Computed values

Crystal & Space group & Method & Result \\
\hline
K$_2$ZnS$_2$ & Ibam, orthorhombic & r2SCAN+rVV10 & V$_{zz}$ at the K nucleus -1.36 ×10²¹ V/m²; electric field gradient asymmetry η at the potassium nucleus 0.61; magnitude of the K quadrupole coupling constant 1.98 MHz; highest ν$_{NQR}$(K) 1.05 MHz; V$_{zz}$ at the Zn nucleus -1.18 ×10²¹ V/m²; electric field gradient asymmetry η at the zinc nucleus 0.34 \\
CaIrF6 & R-3 & r2SCAN & V$_{zz}$ at the Ca nucleus -0.68 ×10²¹ V/m²; electric field gradient asymmetry η at the calcium nucleus 0.00; magnitude of the Ca quadrupole coupling constant 0.675 MHz; highest ν$_{NQR}$(Ca) 0.145 MHz; V$_{zz}$ at the F nucleus 16.8 ×10²¹ V/m²; electric field gradient asymmetry η at the fluorine nucleus 0.19 \\
LaAuAl & Pnma, orthorhombic & r2SCAN & V$_{zz}$ at the La nucleus 9.35 ×10²¹ V/m²; electric field gradient asymmetry η at the lanthanum nucleus 0.50; magnitude of the La quadrupole coupling constant 46.6 MHz; highest ν$_{NQR}$(La) 9.72 MHz; V$_{zz}$ at the Al nucleus 0.79 ×10²¹ V/m²; electric field gradient asymmetry η at the aluminum nucleus 0.57 \\
Cu$_2$Al$_3$ & P-3m1, trigonal & r2SCAN & V$_{zz}$ at the Cu nucleus 0.41 ×10²¹ V/m²; electric field gradient asymmetry η at the copper nucleus 0.00; magnitude of the Cu quadrupole coupling constant 2.18 MHz; highest ν$_{NQR}$(Cu) 1.09 MHz \\
NaTlThCl$_6$ & P-31c, trigonal & r2SCAN+rVV10 & V$_{zz}$ at the Th nucleus 2.02 ×10²¹ V/m²; electric field gradient asymmetry η at the thorium nucleus 0.00; magnitude of the Th quadrupole coupling constant 152 MHz; highest ν$_{NQR}$(Th) 45.6 MHz; V$_{zz}$ at the Cl nucleus 2.88 ×10²¹ V/m²; electric field gradient asymmetry η at the chlorine nucleus 0.76 \\
Ce$_2$Ta$_2$O$_7$Cl$_2$ & C2/m, monoclinic & r2SCAN+U & V$_{zz}$ at the Ta nucleus 15.0 ×10²¹ V/m²; electric field gradient asymmetry η at the tantalum nucleus 0.20; magnitude of the Ta quadrupole coupling constant 1152 MHz; highest ν$_{NQR}$(Ta) 246 MHz; V$_{zz}$ at the Cl nucleus 3.17 ×10²¹ V/m²; electric field gradient asymmetry η at the chlorine nucleus 0.71 \\
La2Al2Ge & Cmcm & r2SCAN & V$_{zz}$ at the Ge nucleus -3.13 ×10²¹ V/m²; electric field gradient asymmetry η at the germanium nucleus 0.01; magnitude of the Ge quadrupole coupling constant 14.8 MHz; highest ν$_{NQR}$(Ge) 2.47 MHz \\
Y$_2$InAl$_2$ & Cmmm, orthorhombic & r2SCAN & V$_{zz}$ at the Y nucleus -3.47 ×10²¹ V/m²; electric field gradient asymmetry η at the yttrium nucleus 0.11; V$_{zz}$ at the In nucleus -11.4 ×10²¹ V/m²; electric field gradient asymmetry η at the indium nucleus 0.58; magnitude of the In quadrupole coupling constant 213 MHz; highest ν$_{NQR}$(In) 34.4 MHz \\
FrPuO$_4$ & P4/mmm, tetragonal & r2SCAN+U & V$_{zz}$ at the Fr nucleus -1.78 ×10²¹ V/m²; electric field gradient asymmetry η at the francium nucleus 0.00 \\
SrMg$_3$Pd$_2$ & P6/mmm, hexagonal & r2SCAN & V$_{zz}$ at the Pd nucleus -4.70 ×10²¹ V/m²; electric field gradient asymmetry η at the palladium nucleus 0.61; magnitude of the Pd quadrupole coupling constant 75.1 MHz; highest ν$_{NQR}$(Pd) 21.2 MHz \\
Ca$_2$Y$_2$In$_3$ & R-3m, rhombohedral & r2SCAN & V$_{zz}$ at the Ca nucleus -0.13 ×10²¹ V/m²; electric field gradient asymmetry η at the calcium nucleus 0.00; magnitude of the Ca quadrupole coupling constant 0.125 MHz; highest ν$_{NQR}$(Ca) 0.027 MHz; V$_{zz}$ at the Y nucleus 1.55 ×10²¹ V/m²; electric field gradient asymmetry η at the yttrium nucleus 0.00 \\
Mg$_2$SnGeN$_4$ & Pmn2$_1$, orthorhombic & r2SCAN & V$_{zz}$ at the Ge nucleus 0.98 ×10²¹ V/m²; electric field gradient asymmetry η at the germanium nucleus 0.95; magnitude of the Ge quadrupole coupling constant 4.66 MHz; highest ν$_{NQR}$(Ge) 0.716 MHz \\
Hg$_3$InAsSCl$_4$ & P6$_3$mc, hexagonal & r2SCAN+rVV10 & V$_{zz}$ at the In nucleus 8.29 ×10²¹ V/m²; electric field gradient asymmetry η at the indium nucleus 0.00; magnitude of the In quadrupole coupling constant 155 MHz; highest ν$_{NQR}$(In) 25.8 MHz; V$_{zz}$ at the As nucleus -4.56 ×10²¹ V/m²; electric field gradient asymmetry η at the arsenic nucleus 0.00 \\
Hf7Co2Sn2 & Imm2 & r2SCAN & V$_{zz}$ at the Co nucleus 6.24 ×10²¹ V/m²; electric field gradient asymmetry η at the cobalt nucleus 0.47; magnitude of the Co quadrupole coupling constant 63.3 MHz; highest ν$_{NQR}$(Co) 13.3 MHz \\
CuCoOS & P2$_1$/m, monoclinic & r2SCAN & V$_{zz}$ at the S nucleus 1.01 ×10²¹ V/m²; electric field gradient asymmetry η at the sulfur nucleus 0.41; magnitude of the S quadrupole coupling constant 1.70 MHz; highest ν$_{NQR}$(S) 0.873 MHz \\
Sc$_4$RuPd$_2$Sn & R-3m, rhombohedral & r2SCAN & V$_{zz}$ at the Ru nucleus 4.34 ×10²¹ V/m²; electric field gradient asymmetry η at the ruthenium nucleus 0.00; magnitude of the Ru quadrupole coupling constant 48.3 MHz; highest ν$_{NQR}$(Ru) 14.5 MHz; V$_{zz}$ at the Pd nucleus -1.38 ×10²¹ V/m²; electric field gradient asymmetry η at the palladium nucleus 0.00 \\
BaYAgSe3 & Cmcm & r2SCAN+rVV10 & V$_{zz}$ at the Y nucleus 2.40 ×10²¹ V/m²; electric field gradient asymmetry η at the yttrium nucleus 0.12 \\
Hf$_2$TiIrAu$_2$Al$_3$ & Amm2, orthorhombic & r2SCAN & V$_{zz}$ at the Hf nucleus -7.97 ×10²¹ V/m²; electric field gradient asymmetry η at the hafnium nucleus 0.52; magnitude of the Hf quadrupole coupling constant 649 MHz; highest ν$_{NQR}$(Hf) 135 MHz; V$_{zz}$ at the Ti nucleus -2.07 ×10²¹ V/m²; electric field gradient asymmetry η at the titanium nucleus 0.60 \\
SrCa2SnSe4 & P2/m & r2SCAN+rVV10 & V$_{zz}$ at the Sr nucleus -0.86 ×10²¹ V/m²; electric field gradient asymmetry η at the strontium nucleus 0.20; magnitude of the Sr quadrupole coupling constant 6.34 MHz; highest ν$_{NQR}$(Sr) 1.05 MHz; V$_{zz}$ at the Sn nucleus 0.31 ×10²¹ V/m²; electric field gradient asymmetry η at the tin nucleus 0.37 \\
Rb2GeSb2 & Ibam & r2SCAN+rVV10 & V$_{zz}$ at the Rb nucleus 4.49 ×10²¹ V/m²; electric field gradient asymmetry η at the rubidium nucleus 0.27; magnitude of the Rb quadrupole coupling constant 14.5 MHz; highest ν$_{NQR}$(Rb) 7.33 MHz; V$_{zz}$ at the Ge nucleus -1.01 ×10²¹ V/m²; electric field gradient asymmetry η at the germanium nucleus 0.91 \\
Ni2RuPtAl4 & R-3m & r2SCAN & V$_{zz}$ at the Ni nucleus 0.44 ×10²¹ V/m²; electric field gradient asymmetry η at the nickel nucleus 0.00; magnitude of the Ni quadrupole coupling constant 1.71 MHz; highest ν$_{NQR}$(Ni) 0.857 MHz; V$_{zz}$ at the Ru nucleus -4.36 ×10²¹ V/m²; electric field gradient asymmetry η at the ruthenium nucleus 0.00 \\
Ac$_2$AsH$_2$I & P-3m1, trigonal & r2SCAN & V$_{zz}$ at the Ac nucleus 24.2 ×10²¹ V/m²; electric field gradient asymmetry η at the actinium nucleus 0.00; V$_{zz}$ at the As nucleus 0.49 ×10²¹ V/m²; electric field gradient asymmetry η at the arsenic nucleus 0.00; magnitude of the As quadrupole coupling constant 3.70 MHz; highest ν$_{NQR}$(As) 1.85 MHz \\
LaNb$_2$Fe$_9$ & R-3m, rhombohedral & r2SCAN & V$_{zz}$ at the La nucleus -6.50 ×10²¹ V/m²; electric field gradient asymmetry η at the lanthanum nucleus 0.00; magnitude of the La quadrupole coupling constant 32.4 MHz; highest ν$_{NQR}$(La) 6.94 MHz; V$_{zz}$ at the Nb nucleus 1.17 ×10²¹ V/m²; electric field gradient asymmetry η at the niobium nucleus 0.00 \\
TiMnP & P-62m, hexagonal & r2SCAN & V$_{zz}$ at the Ti nucleus -2.09 ×10²¹ V/m²; electric field gradient asymmetry η at the titanium nucleus 0.54; magnitude of the Ti quadrupole coupling constant 12.5 MHz; highest ν$_{NQR}$(Ti) 2.59 MHz; V$_{zz}$ at the Mn nucleus -0.82 ×10²¹ V/m²; electric field gradient asymmetry η at the manganese nucleus 0.02 \\
KLa$_2$OsO$_6$ & P2$_1$/c, monoclinic & r2SCAN & V$_{zz}$ at the K nucleus -3.45 ×10²¹ V/m²; electric field gradient asymmetry η at the potassium nucleus 0.17; magnitude of the K quadrupole coupling constant 5.04 MHz; highest ν$_{NQR}$(K) 2.53 MHz; V$_{zz}$ at the La nucleus -17.1 ×10²¹ V/m²; electric field gradient asymmetry η at the lanthanum nucleus 0.76 \\
Sc$_4$AuGeC$_2$ & P-6m2, hexagonal & r2SCAN & V$_{zz}$ at the Ge nucleus -25.7 ×10²¹ V/m²; electric field gradient asymmetry η at the germanium nucleus 0.00; magnitude of the Ge quadrupole coupling constant 122 MHz; highest ν$_{NQR}$(Ge) 20.3 MHz; V$_{zz}$ at the C nucleus 0.60 ×10²¹ V/m²; electric field gradient asymmetry η at the carbon nucleus 0.00 \\
Ba$_3$V$_2$O$_3$S$_4$ & P6$_3$, hexagonal & r2SCAN & V$_{zz}$ at the Ba nucleus 11.1 ×10²¹ V/m²; electric field gradient asymmetry η at the barium nucleus 0.63; magnitude of the Ba quadrupole coupling constant 63.2 MHz; highest ν$_{NQR}$(Ba) 33.6 MHz; V$_{zz}$ at the O nucleus -1.51 ×10²¹ V/m²; electric field gradient asymmetry η at the oxygen nucleus 0.64 \\
CdZn$_2$O$_3$ & Cc, monoclinic & r2SCAN & V$_{zz}$ at the Cd nucleus 2.56 ×10²¹ V/m²; electric field gradient asymmetry η at the cadmium nucleus 0.49 \\
SrCo$_4$In$_2$Ge$_4$ & I-42m, tetragonal & r2SCAN & V$_{zz}$ at the Ge nucleus -18.1 ×10²¹ V/m²; electric field gradient asymmetry η at the germanium nucleus 0.28; magnitude of the Ge quadrupole coupling constant 86.0 MHz; highest ν$_{NQR}$(Ge) 14.2 MHz \\
CaMnCoP$_2$ & I-4m2, tetragonal & r2SCAN & V$_{zz}$ at the Ca nucleus -0.58 ×10²¹ V/m²; electric field gradient asymmetry η at the calcium nucleus 0.00; magnitude of the Ca quadrupole coupling constant 0.570 MHz; highest ν$_{NQR}$(Ca) 0.122 MHz; V$_{zz}$ at the Mn nucleus 2.23 ×10²¹ V/m²; electric field gradient asymmetry η at the manganese nucleus 0.00 \\
Ni2PtSi & P4/mmm & r2SCAN & V$_{zz}$ at the Ni nucleus -4.32 ×10²¹ V/m²; electric field gradient asymmetry η at the nickel nucleus 0.37; magnitude of the Ni quadrupole coupling constant 16.9 MHz; highest ν$_{NQR}$(Ni) 8.64 MHz; electric field gradient asymmetry η at the silicon nucleus 0.00 \\
Ba$_3$SrSn$_4$O$_{12}$ & Pmmm, orthorhombic & r2SCAN & V$_{zz}$ at the Sr nucleus 0.97 ×10²¹ V/m²; electric field gradient asymmetry η at the strontium nucleus 0.00; magnitude of the Sr quadrupole coupling constant 7.16 MHz; highest ν$_{NQR}$(Sr) 1.19 MHz \\